{"formula": "Ba₆Mg₅Ag", "sg": "Cmmm", "xc": "r²SCAN", "number of 5p electrons per barium atom in filled states": 6.0, "DOS-weighted average of E − EF over occupied Ba 5p states [eV]": -14.25, "number of 4d electrons per silver atom in filled states": 9.9, "DOS-weighted average of E − EF over occupied Ag 4d states [eV]": -4.52}
{"formula": "C3H9F5OSiTe", "sg": "P21/c", "xc": "r2SCAN+rVV10", "number of 2p electrons per fluorine atom in filled states": 5.5, "fluorine 2p band centre (filled states only, valence band top at zero) [eV]": -4.35}
{"formula": "La10As3Se7", "sg": "C2/m", "xc": "r2SCAN+rVV10", "number of 5d electrons per lanthanum atom in filled states": 2.1, "number of 4f electrons per lanthanum atom in filled states": 0.2, "DOS-weighted average of E − EF over occupied La 4f states [eV]": -2.34, "number of 4s electrons per arsenic atom in filled states": 1.5, "DOS-weighted average of E − EF over occupied As 4s states [eV]": -10.68, "number of 4p electrons per arsenic atom in filled states": 3.7}
{"formula": "Sc₄AsSe₂", "sg": "Cmcm", "xc": "r²SCAN", "number of 4p electrons per selenium atom in filled states": 4.7, "DOS-weighted average of E − EF over occupied Se 4p states [eV]": -5.23}
{"formula": "Cu₂Co₃Mn₃O₁₆", "sg": "Cm", "xc": "r2SCAN+U", "number of 2p electrons per oxygen atom in filled states": 4.8, "oxygen 2p band centre (filled states only, valence band top at zero) [eV]": -3.00}
{"formula": "CuCr₄SnSe₈", "sg": "F4̄3m", "xc": "r²SCAN", "number of 5p electrons per tin atom in filled states": 1.9, "number of 4p electrons per selenium atom in filled states": 4.6, "DOS-weighted average of E − EF over occupied Se 4p states [eV]": -3.79}
{"formula": "C12H21N2NaS", "sg": "P-1", "xc": "r2SCAN+rVV10", "number of 3p electrons per sulfur atom in filled states": 4.6, "sulfur 3p band centre (filled states only, valence band top at zero) [eV]": -1.34}
{"formula": "FeIr₂Pt", "sg": "I4̄m2", "xc": "r²SCAN", "number of 3d electrons per iron atom in filled states": 6.5, "DOS-weighted average of E − EF over occupied Fe 3d states [eV]": -3.72, "number of 5d electrons per iridium atom in filled states": 8.0, "DOS-weighted average of E − EF over occupied Ir 5d states [eV]": -3.56, "number of 5d electrons per platinum atom in filled states": 8.9, "DOS-weighted average of E − EF over occupied Pt 5d states [eV]": -4.39}
{"formula": "Zr₂Cu₂Ga", "sg": "Immm", "xc": "r²SCAN", "number of 4d electrons per zirconium atom in filled states": 3.1, "DOS-weighted average of E − EF over occupied Zr 4d states [eV]": -1.77, "number of 3d electrons per copper atom in filled states": 9.6, "DOS-weighted average of E − EF over occupied Cu 3d states [eV]": -3.66, "number of 4s electrons per gallium atom in filled states": 1.2, "DOS-weighted average of E − EF over occupied Ga 4s states [eV]": -6.97}
{"formula": "Sc₂RuGe", "sg": "P4/mmm", "xc": "r²SCAN", "number of 3d electrons per scandium atom in filled states": 1.9, "DOS-weighted average of E − EF over occupied Sc 3d states [eV]": -2.30, "number of 4d electrons per ruthenium atom in filled states": 7.5, "DOS-weighted average of E − EF over occupied Ru 4d states [eV]": -2.19, "number of 4s electrons per germanium atom in filled states": 1.4, "DOS-weighted average of E − EF over occupied Ge 4s states [eV]": -9.20}
{"formula": "Sn₂₁O₆(OH)₁₄Cl₁₆", "sg": "R32", "xc": "r²SCAN", "number of 1s electrons per hydrogen atom in filled states": 0.3, "hydrogen 1s band centre (filled states only, valence band top at zero) [eV]": -6.51, "number of 3p electrons per chlorine atom in filled states": 5.5, "chlorine 3p band centre (filled states only, valence band top at zero) [eV]": -1.94}
{"formula": "Ce₂NCl₂F", "sg": "Ibam", "xc": "r2SCAN+U", "number of 5d electrons per cerium atom in filled states": 1.3, "cerium 5d band centre (filled states only, valence band top at zero) [eV]": -3.91, "number of 4f electrons per cerium atom in filled states": 1.2, "cerium 4f band centre (filled states only, valence band top at zero) [eV]": -0.27, "number of 2p electrons per nitrogen atom in filled states": 3.8, "nitrogen 2p band centre (filled states only, valence band top at zero) [eV]": -2.21}
{"formula": "Pt₆BBi₂", "sg": "C2/m", "xc": "r²SCAN", "number of 5d electrons per platinum atom in filled states": 9.0, "DOS-weighted average of E − EF over occupied Pt 5d states [eV]": -3.51, "number of 2p electrons per boron atom in filled states": 2.4, "DOS-weighted average of E − EF over occupied B 2p states [eV]": -5.39, "number of 6s electrons per bismuth atom in filled states": 1.9, "DOS-weighted average of E − EF over occupied Bi 6s states [eV]": -11.13}
{"formula": "CaNi2RuGa4", "sg": "R-3m", "xc": "r²SCAN", "number of 4p electrons per gallium atom in filled states": 2.3, "DOS-weighted average of E − EF over occupied Ga 4p states [eV]": -3.47}
{"formula": "Y₄GaSbS₉", "sg": "Aea2", "xc": "r²SCAN", "number of 5p electrons per antimony atom in filled states": 2.4, "number of 3p electrons per sulfur atom in filled states": 4.7, "sulfur 3p band centre (filled states only, valence band top at zero) [eV]": -2.02}
{"formula": "Y₂InSn₃", "sg": "Cmmm", "xc": "r²SCAN", "number of 5s electrons per tin atom in filled states": 1.4, "DOS-weighted average of E − EF over occupied Sn 5s states [eV]": -7.28, "number of 5p electrons per tin atom in filled states": 2.7, "DOS-weighted average of E − EF over occupied Sn 5p states [eV]": -2.67}